DFT results

Crystal, Space group, System, Functional, Remark, Result
Ti12Tl5C8, "P-6m2, #187", (0001) surface plane, DFT (r2SCAN), "on (0001), next to Tl", "H2O dissociation barrier relative to the adsorbed molecule at the r2SCAN level 1.55 eV; H2O dissociation barrier starting from the gas-phase molecule at the r2SCAN level 1.42 eV; adsorption energy ΔE_ads of H2O dissociated into neighboring fragments, calculated with r2SCAN 0.95 eV; H2O dissociation TS energy (r2SCAN) 1.42 eV"
Rb2LiSbS4, "Fddd, #70", 121Sb Mössbauer spectrum, r2SCAN+rVV10, -, Sb Mössbauer isomer shift with respect to InSb 3.19 mm/s; Sb quadrupole interaction eQV_zz -0.90 mm/s; Vzz at the Sb nucleus 2.05 ×10²¹ V/m²; antimony electric field gradient (EFG) asymmetry parameter 0.95